{"compound": "Ag₃CuF₈", "space_group": "C222, orthorhombic", "method": "r²SCAN+U", "minimum Cu–F interatomic distance [Å]": 1.92, "minimum Ag–F interatomic distance [Å]": 2.09}
{"compound": "Al₂Ba₃In₄", "space_group": "C2/m, monoclinic", "method": "DFT-r2SCAN", "minimum In–Al interatomic distance [Å]": 2.71, "minimum Ba–Al interatomic distance [Å]": 3.77, "minimum Ba–In interatomic distance [Å]": 3.77}
{"compound": "NbPd9Au2", "space_group": "P4/mmm", "method": "DFT-r2SCAN", "minimum Nb–Pd interatomic distance [Å]": 2.73, "first-neighbor distance r(Pd–Pd) [Å]": 2.73, "minimum Pd–Au interatomic distance [Å]": 2.80}
{"compound": "Ag₂S₃Si", "space_group": "Cmc2₁, orthorhombic", "method": "DFT-r2SCAN", "minimum Si–S interatomic distance [Å]": 2.08, "minimum Ag–S interatomic distance [Å]": 2.51}
{"compound": "Br₈Cs₃Mg₂Rb", "space_group": "P3̄m1, trigonal", "method": "r²SCAN+rVV10", "minimum Mg–Br interatomic distance [Å]": 2.43, "minimum Rb–Br interatomic distance [Å]": 3.18, "minimum Cs–Br interatomic distance [Å]": 3.42}
{"compound": "NbW3Mo4", "space_group": "Pmmm", "method": "DFT-r2SCAN", "minimum W–Mo interatomic distance [Å]": 2.72, "minimum Nb–Mo interatomic distance [Å]": 2.75}
{"compound": "La4Pd3Bi8", "space_group": "P-4m2", "method": "r²SCAN+rVV10", "minimum Pd–Bi interatomic distance [Å]": 2.73, "minimum La–Pd interatomic distance [Å]": 3.23, "first-neighbor distance r(Bi–Bi) [Å]": 3.29}
{"compound": "H₂O₅Pa₂Rb₃", "space_group": "I4/mmm, tetragonal", "method": "DFT-r2SCAN", "minimum Pa–O interatomic distance [Å]": 2.20, "minimum Pa–H interatomic distance [Å]": 2.36, "minimum Rb–H interatomic distance [Å]": 2.98, "minimum Rb–O interatomic distance [Å]": 3.03}
{"compound": "CsP₅", "space_group": "Pmc2₁, orthorhombic", "method": "r²SCAN+rVV10", "first-neighbor distance r(P–P) [Å]": 2.14, "minimum Cs–P interatomic distance [Å]": 3.46}
{"compound": "AuCu₂GaTe₄", "space_group": "I4̄2m, tetragonal", "method": "r²SCAN+rVV10", "minimum Cu–Te interatomic distance [Å]": 2.53, "minimum Ga–Te interatomic distance [Å]": 2.63, "minimum Au–Te interatomic distance [Å]": 2.68}
{"compound": "Al₃C₃Cr₄Y₂", "space_group": "C2/c, monoclinic", "method": "DFT-r2SCAN", "minimum Cr–C interatomic distance [Å]": 1.99, "minimum Y–C interatomic distance [Å]": 2.40, "first-neighbor distance r(Al–Al) [Å]": 2.68}
{"compound": "Br₆CdRbV", "space_group": "C2, monoclinic", "method": "r²SCAN+U+rVV10", "minimum V–Br interatomic distance [Å]": 2.54, "minimum Cd–Br interatomic distance [Å]": 2.75, "minimum Rb–Br interatomic distance [Å]": 3.36}
{"compound": "C₂₈H₃₆N₂O₄S₂", "space_group": "P1̄, triclinic", "method": "r²SCAN+rVV10", "minimum C–H interatomic distance [Å]": 1.08, "minimum C–O interatomic distance [Å]": 1.21, "first-neighbor distance r(C–C) [Å]": 1.36, "minimum C–N interatomic distance [Å]": 1.39, "minimum C–S interatomic distance [Å]": 1.71}
{"compound": "Br₈MnNa₂Sr", "space_group": "P2/m, monoclinic", "method": "r²SCAN+U+rVV10", "minimum Mn–Br interatomic distance [Å]": 2.46, "minimum Na–Br interatomic distance [Å]": 2.89, "minimum Sr–Br interatomic distance [Å]": 3.03}
{"compound": "PRu₂V", "space_group": "Cmcm, orthorhombic", "method": "DFT-r2SCAN", "minimum Ru–P interatomic distance [Å]": 2.37, "minimum V–Ru interatomic distance [Å]": 2.63}
{"compound": "nickel(II) hexafluoroantimonate", "space_group": "P1̄, triclinic", "method": "r²SCAN+U+rVV10", "minimum Sb–F interatomic distance [Å]": 1.85, "minimum Ni–F interatomic distance [Å]": 2.00}
{"compound": "Hf₆NiRh₅", "space_group": "Immm, orthorhombic", "method": "DFT-r2SCAN", "minimum Hf–Rh interatomic distance [Å]": 2.74, "minimum Hf–Ni interatomic distance [Å]": 2.77}
{"compound": "HfNiY", "space_group": "P4/nmm, tetragonal", "method": "DFT-r2SCAN", "minimum Hf–Ni interatomic distance [Å]": 2.57, "minimum Y–Ni interatomic distance [Å]": 2.69}
{"compound": "C₂₀H₂₅NO₄", "space_group": "P1, triclinic", "method": "r²SCAN+rVV10", "minimum C–H interatomic distance [Å]": 1.08, "minimum C–O interatomic distance [Å]": 1.21, "first-neighbor distance r(C–C) [Å]": 1.35, "minimum C–N interatomic distance [Å]": 1.36}
{"compound": "B₁₀GdLa₂O₁₉", "space_group": "C2, monoclinic", "method": "DFT-r2SCAN", "minimum B–O interatomic distance [Å]": 1.34, "minimum Gd–O interatomic distance [Å]": 2.34, "minimum La–O interatomic distance [Å]": 2.38}
{"compound": "Zn(IO₃)₂·2H₂O", "space_group": "P1̄, triclinic", "method": "r²SCAN+rVV10", "minimum H–O interatomic distance [Å]": 0.98, "minimum I–O interatomic distance [Å]": 1.81, "minimum Zn–O interatomic distance [Å]": 2.04}
{"compound": "KS₄SbSr", "space_group": "P2₁/m, monoclinic", "method": "r²SCAN+rVV10", "minimum Sb–S interatomic distance [Å]": 2.32, "minimum Sr–S interatomic distance [Å]": 3.02, "minimum K–S interatomic distance [Å]": 3.20}
{"compound": "Br₆LiNaNp", "space_group": "P3̄1c, trigonal", "method": "r²SCAN+rVV10", "minimum Li–Br interatomic distance [Å]": 2.73, "minimum Np–Br interatomic distance [Å]": 2.76, "minimum Na–Br interatomic distance [Å]": 2.94}
{"compound": "AgF₆Na₂Pd", "space_group": "P1, triclinic", "method": "DFT-r2SCAN", "minimum Pd–F interatomic distance [Å]": 1.98, "minimum Na–F interatomic distance [Å]": 2.22, "minimum Ag–F interatomic distance [Å]": 2.24}
{"compound": "A-site-ordered spinel Cr₄CuInS₈", "method": "DFT-r2SCAN", "minimum Cu–S interatomic distance [Å]": 2.31, "minimum Cr–S interatomic distance [Å]": 2.39, "minimum In–S interatomic distance [Å]": 2.44}
{"compound": "Cd₄STe₃", "space_group": "Pmm2, orthorhombic", "method": "r²SCAN+rVV10", "minimum Cd–S interatomic distance [Å]": 2.56, "minimum Cd–Te interatomic distance [Å]": 2.79}
{"compound": "C₇H₁₆N₆O₃", "space_group": "P1̄, triclinic", "method": "r²SCAN+rVV10", "minimum H–O interatomic distance [Å]": 0.98, "minimum H–N interatomic distance [Å]": 1.01, "minimum C–H interatomic distance [Å]": 1.08, "minimum C–O interatomic distance [Å]": 1.25, "minimum C–N interatomic distance [Å]": 1.32, "first-neighbor distance r(C–C) [Å]": 1.41}
{"compound": "FeNiSb₆", "space_group": "C2/m, monoclinic", "method": "DFT-r2SCAN", "minimum Fe–Sb interatomic distance [Å]": 2.51, "minimum Ni–Sb interatomic distance [Å]": 2.56}
{"compound": "Mo₅V₂W", "space_group": "I4/mmm, tetragonal", "method": "DFT-r2SCAN", "first-neighbor distance r(Mo–Mo) [Å]": 2.69, "minimum V–Mo interatomic distance [Å]": 2.69, "minimum W–Mo interatomic distance [Å]": 2.69}
{"compound": "IrSc₆Sn₂", "space_group": "P6̄2m, hexagonal", "method": "DFT-r2SCAN", "minimum Sc–Ir interatomic distance [Å]": 2.69, "minimum Sc–Sn interatomic distance [Å]": 3.03}
{"compound": "GaSn₃", "space_group": "Cmcm, orthorhombic", "method": "DFT-r2SCAN", "first-neighbor distance r(Ga–Ga) [Å]": 2.74, "minimum Ga–Sn interatomic distance [Å]": 2.94, "first-neighbor distance r(Sn–Sn) [Å]": 3.12}
{"compound": "Rb2BeSnTe4", "space_group": "Fddd", "method": "r²SCAN+rVV10", "minimum Be–Te interatomic distance [Å]": 2.55, "minimum Sn–Te interatomic distance [Å]": 2.72, "minimum Rb–Te interatomic distance [Å]": 3.86}